First-principles data

Q: What does DFT (r2SCAN) give for La2AgZn2 (P4/mbm)?
A: The 450 nm reflectance is 61 %, the 550 nm reflectance is 67 %, the 633 nm reflectance is 66 % and the 650 nm reflectance is 66 %.

Task: estimate the r2SCAN+U result for tetragonal NiSbO₄ (I4₁md).
Answer: 450 nm reflectance 11 %, 550 nm reflectance 14 %, 633 nm reflectance 33 % and 650 nm reflectance 37 %

Q: What does DFT (r2SCAN) give for orthorhombic Pt₄NiTa (Cmmm)?
A: The 450 nm reflectance is 59 %, the 550 nm reflectance is 58 %, the 633 nm reflectance is 66 % and the 650 nm reflectance is 66 %.

Task: estimate the DFT (r2SCAN) result for hexagonal PdLi (P6̄m2).
Answer: 450 nm reflectance 54 %, 550 nm reflectance 58 %, 633 nm reflectance 59 % and 650 nm reflectance 60 %

Q: What does DFT (r2SCAN) give for orthorhombic Mo₃V₃B₄ (Amm2)?
A: The 450 nm reflectance is 50 %, the 550 nm reflectance is 55 %, the 633 nm reflectance is 59 % and the 650 nm reflectance is 59 %.

Task: estimate the DFT (r2SCAN) result for orthorhombic Zn₇Sc₂ (Cmcm).
Answer: 450 nm reflectance 61 %, 550 nm reflectance 62 %, 633 nm reflectance 62 % and 650 nm reflectance 62 %

Task: estimate the DFT (r2SCAN) result for orthorhombic RhRu₂LaB₂ (Cmmm).
Answer: 450 nm reflectance 47 %, 550 nm reflectance 44 %, 633 nm reflectance 50 % and 650 nm reflectance 51 %

Q: What does r2SCAN+rVV10 give for monoclinic Sn₂Ba₂S₅ (C2/m)?
A: The 450 nm reflectance is 22 %, the 550 nm reflectance is 41 %, the 633 nm reflectance is 45 % and the 650 nm reflectance is 45 %.

Q: What does r2SCAN+rVV10 give for hexagonal La₃BaS₄ (P6₃/mmc)?
A: The 450 nm reflectance is 14 %, the 550 nm reflectance is 9 %, the 633 nm reflectance is 36 % and the 650 nm reflectance is 44 %.

Task: estimate the r2SCAN+rVV10 result for La6P2Te3S (C2/m).
Answer: 450 nm reflectance 24 %, 550 nm reflectance 22 %, 633 nm reflectance 13 % and 650 nm reflectance 12 %

Task: estimate the DFT (r2SCAN) result for rhombohedral GaZn₆ (R3̄).
Answer: 450 nm reflectance 85 %, 550 nm reflectance 82 %, 633 nm reflectance 79 % and 650 nm reflectance 79 %

Task: estimate the DFT (r2SCAN) result for hexagonal SnTi₄C₂As (P6̄m2).
Answer: 450 nm reflectance 43 %, 550 nm reflectance 46 %, 633 nm reflectance 48 % and 650 nm reflectance 50 %

Task: estimate the DFT (r2SCAN) result for orthorhombic SnNi₃La₄ (Pmm2).
Answer: 450 nm reflectance 51 %, 550 nm reflectance 51 %, 633 nm reflectance 53 % and 650 nm reflectance 53 %

Task: estimate the DFT (r2SCAN) result for orthorhombic RhTaSi (Pnma).
Answer: 450 nm reflectance 49 %, 550 nm reflectance 55 %, 633 nm reflectance 57 % and 650 nm reflectance 57 %

Task: estimate the DFT (r2SCAN) result for hexagonal GaZnZr₄N₂ (P6̄m2).
Answer: 450 nm reflectance 53 %, 550 nm reflectance 51 %, 633 nm reflectance 52 % and 650 nm reflectance 53 %

Task: estimate the DFT (r2SCAN) result for TaVSi (P4/nmm).
Answer: 450 nm reflectance 53 %, 550 nm reflectance 55 %, 633 nm reflectance 54 % and 650 nm reflectance 54 %

Task: estimate the DFT (r2SCAN) result for orthorhombic GaPt₄Sc₂Ge (Amm2).
Answer: 450 nm reflectance 47 %, 550 nm reflectance 50 %, 633 nm reflectance 51 % and 650 nm reflectance 51 %

Q: What does DFT (r2SCAN) give for LaY2P3 (P-3m1)?
A: The 450 nm reflectance is 33 %, the 550 nm reflectance is 33 %, the 633 nm reflectance is 35 % and the 650 nm reflectance is 36 %.

Q: What does r2SCAN+rVV10 give for Y3CTe2 (Immm)?
A: The 450 nm reflectance is 34 %, the 550 nm reflectance is 35 %, the 633 nm reflectance is 32 % and the 650 nm reflectance is 31 %.

Q: What does r2SCAN+rVV10 give for rhombohedral ZnCuTe₂ (R3m)?
A: The 450 nm reflectance is 18 %, the 550 nm reflectance is 8 %, the 633 nm reflectance is 5 % and the 650 nm reflectance is 11 %.

Task: estimate the DFT (r2SCAN) result for tetragonal diiron silicide (P4/mmm).
Answer: 450 nm reflectance 51 %, 550 nm reflectance 52 %, 633 nm reflectance 54 % and 650 nm reflectance 54 %

Q: What does DFT (r2SCAN) give for cubic Rh₁₂Sc₄P (Im3̄m)?
A: The 450 nm reflectance is 52 %, the 550 nm reflectance is 52 %, the 633 nm reflectance is 59 % and the 650 nm reflectance is 60 %.

Task: estimate the DFT (r2SCAN) result for monoclinic Y₆GeSi₂Se₃ (C2/m).
Answer: 450 nm reflectance 32 %, 550 nm reflectance 34 %, 633 nm reflectance 38 % and 650 nm reflectance 38 %

Task: estimate the DFT (r2SCAN) result for tetragonal SnLaCa₂ (P4/mmm).
Answer: 450 nm reflectance 46 %, 550 nm reflectance 48 %, 633 nm reflectance 47 % and 650 nm reflectance 47 %

Task: estimate the DFT (r2SCAN) result for DyS (Fm-3m).
Answer: 450 nm reflectance 51 %, 550 nm reflectance 82 %, 633 nm reflectance 89 % and 650 nm reflectance 89 %

Task: estimate the DFT (r2SCAN) result for ZrTi2NbN4 (P2/m).
Answer: 450 nm reflectance 52 %, 550 nm reflectance 81 %, 633 nm reflectance 87 % and 650 nm reflectance 88 %

Q: What does DFT (r2SCAN) give for WNiP (P-62m)?
A: The 450 nm reflectance is 48 %, the 550 nm reflectance is 46 %, the 633 nm reflectance is 48 % and the 650 nm reflectance is 50 %.

Task: estimate the DFT (r2SCAN) result for Y2ZnGa3 (Imm2).
Answer: 450 nm reflectance 48 %, 550 nm reflectance 46 %, 633 nm reflectance 47 % and 650 nm reflectance 49 %

Q: What does DFT (r2SCAN) give for hexagonal Ga₃RuY₂ (P6₃/mmc)?
A: The 450 nm reflectance is 47 %, the 550 nm reflectance is 48 %, the 633 nm reflectance is 52 % and the 650 nm reflectance is 53 %.

Q: What does DFT (r2SCAN) give for monoclinic PtPd₄Ta₂ (C2/m)?
A: The 450 nm reflectance is 54 %, the 550 nm reflectance is 50 %, the 633 nm reflectance is 51 % and the 650 nm reflectance is 51 %.

Q: What does DFT (r2SCAN) give for hexagonal Zn₂Ba₂GeSi (P6̄m2)?
A: The 450 nm reflectance is 34 %, the 550 nm reflectance is 35 %, the 633 nm reflectance is 43 % and the 650 nm reflectance is 44 %.

Q: What does DFT (r2SCAN) give for hexagonal Al₃PdNi₂Y₃ (P6̄2m)?
A: The 450 nm reflectance is 53 %, the 550 nm reflectance is 50 %, the 633 nm reflectance is 51 % and the 650 nm reflectance is 50 %.